formula & symmetry & case & functional & remark & net magnetization [μB/atom] \\
\hline
Y$_{3}$Ti$_{4}$O$_{12}$ & Im-3m, no. 229 & - & r2SCAN & the magnetic order is undecided & 0.00 \\
CoNi$_{5}$ & P4/mmm, no. 123 & - & PBEsol+SOC & - & 0.78 \\
NiIr$_{3}$ & Pmmm, no. 47 & - & r2SCAN & - & 0.00 \\
Ra$_{2}$Cu$_{2}$PaSe$_{5}$ & C2/m, no. 12 & - & r2SCAN+rVV10 & - & 0.00 \\
InNp2F8 & C2/m & - & r2SCAN+U & - & 0.00 \\
MnAl & Pm-3m & spins parallel & r2SCAN & - & 1.60 \\
Cs2NiFe(CN)6 & Fm-3m & - & r2SCAN & - & 0.12 \\
LaIrP & I4$_{1}$md, no. 109 & - & r2SCAN & - & 0.00 \\
Cs$_{2}$LaReN$_{4}$ & Pmn2$_{1}$, no. 31 & - & r2SCAN & - & 0.00 \\
NpBr$_{3}$F & Ima2, no. 46 & - & r2SCAN+rVV10 & - & 0.60 \\
KSbO3-type La$_{3}$Ir$_{3}$O$_{11}$ & - & - & r2SCAN & - & 0.03 \\
CoAs (cobalt arsenide) & P4/nmm, no. 129 & - & r2SCAN+rVV10 & - & 0.00 \\
La4O4SeS2 & Amm2 & - & r2SCAN & - & 0.00 \\
Ba$_{12}$Sr$_{4}$Ca$_{7}$Mo$_{8}$O$_{45}$(BO$_{3}$) & Cm, no. 8 & - & HSE06 & the magnetic order is undecided & 0.01 \\
Ru5Sn7 & I4mm & - & r2SCAN & - & 0.03 \\
Fe2TlTe3 & Cmcm & spins 90° spiral & AM05 & - & 0.00 \\
Mg$_{10}$FeO$_{11}$ & P-1, no. 2 & - & r2SCAN+U & - & 0.18 \\
Ag2RhF6 & P21/c & - & r2SCAN & - & 0.11 \\
chalcopyrite magnesium silicon arsenide & - & - & r2SCAN & - & 0.00 \\
ordered CuAlTe$_{1.5}$S$_{0.5}$ & C2, no. 5 & - & HSE06 & - & 0.00 \\
MnRuSi & Pnma, no. 62 & - & r2SCAN & - & 0.00 \\
IrAl2BiO8 & Cmmm & - & r2SCAN & - & 0.16 \\
Na$_{2}$SrWF$_{8}$ & Pmmm, no. 47 & - & r2SCAN+U & - & 0.17 \\
CaPr$_{2}$BeO$_{5}$ & Pna2$_{1}$, no. 33 & - & r2SCAN & 4f moments left out & 0.00 \\
BaCu$_{2}$O$_{3}$ & I4$_{1}$/amd, no. 141 & - & HSE06 & - & 0.00 \\
Ca$_{2}$RuBiO$_{6}$ & C2/m, no. 12 & - & MS-B86bl & - & 0.30 \\
CrVZrN$_{3}$ & P3m1, no. 156 & - & PBEsol & - & 0.38 \\
Hf2CoNi & Fm-3m & - & r2SCAN & - & 0.10 \\
CsTa3Ni4Sb2 & P4/nmm & - & r2SCAN+rVV10 & - & 0.00 \\
CsCuBr$_{3}$ (cesium copper tribromide) & C222$_{1}$, no. 20 & - & r2SCAN+rVV10 & - & 0.00 \\
Zn4SnO5 & Pbca & - & r2SCAN+rVV10 & - & 0.00 \\
LaAsS & Pnma, no. 62 & - & r2SCANh & - & 0.00 \\